DFT results

ZrNiCd (space group Cmcm) by r2SCAN meta-GGA -> Zr 4d orbital occupancy per atom 3.3, occupied Zr 4d band center relative to the Fermi level -2.31 eV, Ni 3d orbital occupancy per atom 8.8, occupied Ni 3d band center relative to the Fermi level -2.36 eV, Cd 4d orbital occupancy per atom 10, occupied Cd 4d band center relative to the Fermi level -9.22 eV
RaPuO₄(OH)·H₂O (space group P1̄, #2) by r2SCAN+U -> Pu 6d orbital occupancy per atom 1.7, centroid of the occupied Pu 6d PDOS (E_VBM = 0) -3.02 eV, Pu 5f orbital occupancy per atom 4.8, centroid of the occupied Pu 5f PDOS (E_VBM = 0) -1.53 eV, O 2p orbital occupancy per atom 4.7, centroid of the occupied O 2p PDOS (E_VBM = 0) -2.27 eV
RbY₃F₁₀ (space group Fm3̄m, #225) by r2SCAN meta-GGA -> Rb 4p orbital occupancy per atom 6.0, centroid of the occupied Rb 4p PDOS (E_VBM = 0) -6.26 eV, Y 4d orbital occupancy per atom 0.9, centroid of the occupied Y 4d PDOS (E_VBM = 0) -2.16 eV, F 2p orbital occupancy per atom 5.6, centroid of the occupied F 2p PDOS (E_VBM = 0) -1.34 eV
CuTa₂O₆ (copper(II) tantalate) (space group C2/m, #12) by r2SCAN+U -> Cu 3d orbital occupancy per atom 9.1, centroid of the occupied Cu 3d PDOS (E_VBM = 0) -3.05 eV, Ta 5d orbital occupancy per atom 2.4, centroid of the occupied Ta 5d PDOS (E_VBM = 0) -3.62 eV, O 2p orbital occupancy per atom 4.9, centroid of the occupied O 2p PDOS (E_VBM = 0) -2.47 eV
Rb₂ThCl₈ (space group C2/m, #12) by r2SCAN+rVV10 -> Rb 4p orbital occupancy per atom 6.0, centroid of the occupied Rb 4p PDOS (E_VBM = 0) -8.81 eV, Th 6d orbital occupancy per atom 2.0, Th 5f orbital occupancy per atom 0.6, centroid of the occupied Th 5f PDOS (E_VBM = 0) -1.07 eV, Cl 3p orbital occupancy per atom 5.4
Hf₂NbMn₉ (space group R3̄m, #166) by r2SCAN meta-GGA -> Hf 5d orbital occupancy per atom 3.3, occupied Hf 5d band center relative to the Fermi level -2.02 eV, Nb 4d orbital occupancy per atom 4.4, occupied Nb 4d band center relative to the Fermi level -1.76 eV, Mn 3d orbital occupancy per atom 5.7, occupied Mn 3d band center relative to the Fermi level -2.94 eV
La₂CoGa₂ (space group P1̄, #2) by r2SCAN meta-GGA -> Ga 4s orbital occupancy per atom 1.2, occupied Ga 4s band center relative to the Fermi level -6.21 eV, Ga 4p orbital occupancy per atom 2.1, occupied Ga 4p band center relative to the Fermi level -1.92 eV
AuGa₅ (space group C2/m, #12) by r2SCAN meta-GGA -> Au 5d orbital occupancy per atom 9.4, occupied Au 5d band center relative to the Fermi level -6.00 eV, Ga 4s orbital occupancy per atom 1.2, occupied Ga 4s band center relative to the Fermi level -6.00 eV, Ga 4p orbital occupancy per atom 1.9, occupied Ga 4p band center relative to the Fermi level -4.35 eV